First-principles data

compound; space group; method; remark; result
cubic ordered InAs0.75P0.25; P-43m, #215; PBE; -; "cell volume V (8 atoms) 230.7 Å³; volume per atom 28.83 Å³"
triclinic Ca16 Ge1 Mo15 O48; P-1, #2; r2SCAN+U; -; cell volume V (Z = 1) 953.6 Å³
MoWS6; P4mm; PBE; -; "cell volume V 266.3 Å³; number of formula units Z 1"
LiCaYMg; F-43m; PBE; -; "cell volume V 459.8 Å³; number of atoms in the cell 16"
tetragonal Am1 Rb1 S4; P4/nbm, #125; r2SCAN+rVV10; -; "cell volume V 294.6 Å³; number of formula units Z 2; volume per atom 24.55 Å³"
CaGa2Se4; Cccm; PET-MAD-S 1.6 (machine-learned potential); -; "cell volume V 712.6 Å³; number of formula units Z 4; volume per atom 25.45 Å³"
rhombohedral Ge2 N8 Pb1 Si3; R-3m, #166; PBEsol; -; cell volume V (hexagonal axes, Z = 3) 418.1 Å³
tetragonal Co4 Mo1 Nb5; P4/mmm, #123; r²SCAN; -; cell volume V (10 atoms) 145.5 Å³
cubic In1 W1; Pm-3m, #221; PBE; -; "cell volume V 36.53 Å³; number of formula units Z 1"
monoclinic zinc metasilicate; Cm, #8; rigid-ion Morse (force field); doubtful: it relaxed to a cell whose proportions differ from the given one's by over 8%; "cell volume V 200.7 Å³; number of formula units Z 4; volume per atom 10.04 Å³"
tetragonal Al4 Rh1 Si2 Sr1; P4/mmm, #123; r²SCAN; -; "cell volume V (8 atoms) 146.9 Å³; volume per atom 18.36 Å³"
hcp Hf; P63/mmc; PET-OMAD-S (machine-learned potential); -; cell volume V (2 atoms) 43.43 Å³
EuCrO4; I41/amd; r²SCAN; -; cell volume V (24 atoms) 342.1 Å³
Cs2SeCl6; Fm-3m; PBE; -; "cell volume V 1212 Å³; number of atoms in the cell 36"
B1 lanthanum monoselenide; -; PBE; -; "cell volume V 227.5 Å³; number of formula units Z 4"
TaNb3Ga2B2; Cm; r²SCAN; -; "cell volume V 241.3 Å³; number of formula units Z 2"